Calculated properties

| formula | space group | system | functional | remark | result |
|---|---|---|---|---|---|
| Al2GeS4 | C2/m | - | r2SCAN | - | bulk elastic modulus 69 GPa |
| Ca2Pd3AgSb4 | P-4m2 | - | r2SCAN | - | electric field gradient V<sub>zz</sub> at Ca 0.90 ×10²¹ V/m²; calcium electric field gradient (EFG) asymmetry parameter 0.25; Ca NQCC (absolute value) 0.888 MHz; highest ν<sub>NQR</sub>(Ca) 0.189 MHz; electric field gradient V<sub>zz</sub> at Ag -0.67 ×10²¹ V/m²; silver electric field gradient (EFG) asymmetry parameter 0.00 |
| Sc4BiAsSe2 | P2/m | - | r2SCAN | - | absorptive part of the interband relative permittivity at 3 eV 10; absorptive part of the interband relative permittivity at 5 eV 8.1 |
| A-site-ordered perovskite CaCu<sub>3</sub>Mn<sub>4</sub>O<sub>12</sub> | - | - | r²SCAN+U | - | highest ν<sub>NQR</sub>(O) 1.60 MHz |
| ordered Mg<sub>0.5</sub>Zn<sub>0.5</sub>Se<sub>0.5</sub>Te<sub>0.5</sub> | R3m | - | PBEsol+D3(BJ) | - | electron effective mass 0.13 m₀ |
| K<sub>3</sub>ScPu<sub>2</sub>O<sub>9</sub> | P-3m1 | - | r2SCAN | - | calculated band gap 0.63 eV |
| Zn<sub>7</sub>P<sub>10</sub> | Fdd2 | P monovacancy (V<sub>P</sub>), Wyckoff site 16b, x = 0.04, y = 0.44, z = 0.86, growth conditions minimizing the defect formation energy | r²SCAN with HSE06 band edges | further charges may be stable | defect formation energy at the valence band maximum (q = +1) 0.62 eV; defect formation energy at the valence band maximum (q = 0) 1.68 eV; defect formation energy at the valence band maximum (q = -1) 2.48 eV |
| monoclinic Pd<sub>5</sub>B<sub>2</sub>(100)/tetragonal La<sub>2</sub>Pd<sub>2</sub>O<sub>5</sub>(110) junction | - | - | r²SCAN+rVV10 | - | minimum distance across the interface d<sub>min</sub> 1.37 Å; interfacial dipole 2.27 eV |